* CdAu₂GeS₄ [Pmn2₁, No. 31]: hybrid DFT (HSE06) calculated bandgap 2.04 eV
* HfSiO4 [I41/amd], Y on Hf's site next to Y on Hf's site: hybrid DFT (HSE06) (remark: shallow levels aren't counted) maximum stable charge 0 e, most negative stable charge state -2 e
* Rb₄ClBr₃ [Pm3̄m, No. 221], under uniaxial strain of +1.2% in the [110] direction: DFT-PBEsol energy difference ΔE with respect to the unstrained lattice 0.241 meV atom⁻¹, uniaxial tensile stress (negative in compression) 0.166 GPa
* KAgS₂O₈ [P1̄, No. 2]: DFT (r2SCAN) electron effective mass for density of states calculations 13 m₀, 300 K effective density of conduction-band states N_C 1.2e+21 cm⁻³, energy difference between the first and second conduction bands 4.93 eV, effective hole mass 4.6 m₀, m_dh* 4.4 m₀, VB effective density of states at 300 K 2.3e+20 cm⁻³
* Ba3LaPt2O9 [C2/c], (100) surface, ending in 2 O over O: DFT (r2SCAN) surface energy σ 0.98 J/m2
* BiInAg [Immm, No. 71]: r2SCAN+rVV10 average atomic basin volume of silver from Bader analysis 20.5 Å3, average atomic basin volume of indium from Bader analysis 22.8 Å3, average atomic basin volume of bismuth from Bader analysis 29.9 Å3
* Sm3Au3Bi4 [I-43d]: r2SCAN, at 300 K with vibrations r2SCAN volume at 300 K including vibrational effects 26.85 Å3/atom
* P6/mmm TaB2(0001) on Pnma BeAl2O4(100), fit 2: r2SCAN+rVV10 with HSE06 band edges (remark: this method failed a lab check: a barrier's change between two metals on one substrate) electron barrier height 4.41 eV, hole barrier height 3.99 eV